Simulation summary

LuNbGe4 in Amm2 was studied in r2SCAN+SOC, where its conventional cell volume (Z = 2) equals 217.0 Å³.
LaCoSnN in P4/nmm was studied in MACE-MPA-0 (machine-learned potential), where its volume of the conventional unit cell equals 144.8 Å³ and its number of atoms in the cell equals 8.
Within r²SCAN, MgBe<sub>4</sub>Au<sub>3</sub> in R3 is found to have a cell volume V (hexagonal axes, 24 atoms) of 313.5 Å³ and a volume per atom of 13.06 Å³.
Within r2SCAN+rVV10, RbGaSn<sub>3</sub> in I4mm is found to have a unit cell volume of 293.6 Å³, a number of atoms in the cell of 10 and a volume per atom of 29.36 Å³.
Within MACE-MPA-0 (machine-learned potential), ordered Cd<sub>0.5</sub>Hg<sub>0.5</sub>Te<sub>0.875</sub>Se<sub>0.125</sub> in P3m1 is found to have a unit cell volume of 575.8 Å³, a number of atoms in the cell of 16 and a volume per atom of 35.99 Å³.
Within rVV10, FePt3 in P4/mmm is found to have a cell volume of 61.66 Å³, a number of formula units Z of 1 and a volume per atom of 15.41 Å³.
Within SevenNet-0 (machine-learned potential), BaCdCu<sub>2</sub>P<sub>2</sub> in P-3m1 is found to have a cell volume V (6 atoms) of 119.1 Å³ and a volume per atom of 19.85 Å³.
LiScTe<sub>2</sub> in P-3m1 was studied in PBEsol, where its cell volume (Z = 1) equals 98.71 Å³.
Within r²SCAN, hcp elemental silver in P6<sub>3</sub>/mmc is found to have a volume of the conventional unit cell of 34.58 Å³ and a number of atoms in the cell of 2.
ScB<sub>3</sub>N<sub>4</sub> in P-43m was studied in PBEsol, where its unit cell volume (Z = 1) equals 61.77 Å³ and its volume per atom equals 7.721 Å³.
Within r2SCAN+U, GaTi<sub>3</sub>O<sub>6</sub> in Pmn2<sub>1</sub> is found to have a volume of the conventional unit cell (80 atoms) of 930.4 Å³.
Within PET-OMat-S+D3(BJ) (machine-learned potential), Al4P2AsSb in Pm is found to have a volume of the unit cell of 183.3 Å³ and a number of formula units Z of 1.
indium antimonate in Cmcm was studied in mBEEF, where its unit-cell volume (Z = 4) equals 357.5 Å³.
Within r²SCAN, CuNi2S4 in Fd-3m is found to have a cell volume (56 atoms) of 869.7 Å³ and a volume per atom of 15.53 Å³.
Within optB86b-vdW, YScNb<sub>2</sub>Ge<sub>2</sub> in P4mm is found to have a cell volume (Z = 1) of 118.9 Å³.
Within r²SCAN, Ba5CuC2O2 in C2/m is found to have a conventional cell volume of 3300 Å³, a number of atoms in the cell of 120 and a volume per atom of 27.50 Å³.